First-principles data

formula  space group  theory  result
BiSSn  C2/m  r2SCAN+rVV10  unit cell volume (Z = 4) 362.2 Å³; volume per atom 30.18 Å³
Cl2CrO2Sc  Pmm2  r2SCAN+U+rVV10  unit cell volume 102.5 Å³; number of formula units Z 1